DFT results

| Compound | Space group | Method | Result |
|---|---|---|---|
| CuRu2PtZn intermetallic | C2/c | PET-OMAD-S (machine-learned potential) | cell volume V 267.0 Å³; number of formula units Z 4 |
| CsCNS | Pnma | PET-OMat-S (machine-learned potential) | cell volume V (16 atoms) 455.0 Å³ |
| Sc4Se3STe2 | C2 | HISS | cell volume V 530.2 Å³; number of formula units Z 2 |
| Y5ZrN4F4 | P2/m | r2SCAN+D4 | cell volume V (14 atoms) 191.8 Å³ |